Simulation summary

Crystal & Symmetry & Theory & Result \\
\hline
Ta5Tc3 & P4/mmm & r2SCAN & Ta–Tc nearest-neighbor distance 2.74 Å \\
Ga$_{2}$Zn$_{3}$Ag$_{3}$ & C2/m & r2SCAN & shortest Zn–Zn distance 2.62 Å; Ag–Zn nearest-neighbor distance 2.70 Å; Ag–Ga nearest-neighbor distance 2.74 Å \\